Calculated properties

r2SCAN meta-GGA run on orthorhombic BaRh5Si3 in Cmcm finished: energy above hull = 94 meV/atom, cohesive energy = 5.55 eV/atom, states at Fermi level = 0.81 per eV per atom, unenhanced Sommerfeld coefficient = 17.28 mJ/(mol K²), density = 8.01 g/cm³
r²SCAN+rVV10 run on amorphous Ge48Se32S20 (remark: a learned potential made the glass) finished: vibrational entropy at 300 K = 4.49 k_B per atom, zero-point energy = 30.2 meV/atom